Simulation summary

HfNi2Sb (P63/mmc) was studied in r2SCAN meta-GGA, where its avg. screening shift (Ni 2p3/2) equals -0.07 eV.